With r²SCAN, we obtain for RbKPt₂O₄ (space group Amm2) an electric field gradient (EFG) V_zz at rubidium nuclei of -2.51 ×10²¹ V/m², a (V_xx − V_yy)/V_zz at the Rb site of 0.31, a size of the Rb NMR quadrupolar coupling C_Q of 8.12 MHz, a highest Rb NQR frequency of 4.12 MHz, an electric field gradient (EFG) V_zz at potassium nuclei of -1.09 ×10²¹ V/m² and a (V_xx − V_yy)/V_zz at the K site of 0.20.

Calculations on Ag4CdN2 (space group R-3m) with PET-OMAD-S (machine-learned potential) yield a softest optical mode frequency at q = 0 (negative if unstable) of -130.3 cm^-1.

With r2SCAN + SOC, we obtain for electrons in FeSi (space group Pm-3m) (remark: The undoped crystal's own electrons and holes change the coefficient by 10 μV/K or more up to 10²¹ per cm³ at 300 K, up to 10²¹ at 600 K and up to 10²¹ at 900 K, and the second set's often at heavier doping and lower temperature too. Those values, of which some even have their sign reversed, hang on the overlap, and on giving electrons and holes the same relaxation time) a S (900 K, doping 1e+18 cm⁻³) of 22 μV/K, a S (900 K, doping 1e+19 cm⁻³) of 22 μV/K, a S (900 K, doping 1e+20 cm⁻³) of 20 μV/K and a S (900 K, doping 1e+21 cm⁻³) of 2 μV/K.

With r²SCAN, we obtain for Sc₇As₃ (space group P6₃mc) a ρλ along the worst axis of 119 ×10⁻¹⁶ Ω m² and a degree of transport spin polarisation of -6 %.

Calculations on Fe2WGa (space group Fm-3m) with r²SCAN yield a CIELAB lightness L* of 77, a CIE a* of 1, a color parameter b* of 0.00 and a chroma C* of 1.

With r²SCAN, we obtain for HfTa2 (space group P63/mmc) a CIELAB lightness L* of 80, a CIE a* of 1, a color parameter b* of -2 and a chroma C* of 2.

Calculations on Mg2TeS (space group R3m) with r2SCAN + SOC yield a ratio of electrical conductivity to relaxation time at 900 K without doping of 4.9e-05 ×10¹⁸ per Ω m s.

Calculations on a Re substitutional on Sn in tetragonal FeSn2 (space group #140) (1 in every 16 substituted) with TASK (remark: not the ground state) yield a density of electronic states g(E) within roughly 0.4 eV on either side of the Fermi level of 0.524 states/eV per atom, a spin polarization near E_F of -33.58 %, a net spin magnetic moment per cell of 18.84 Bohr magnetons and a largest local magnetic moment (spin contribution) of 2.557 Bohr magnetons.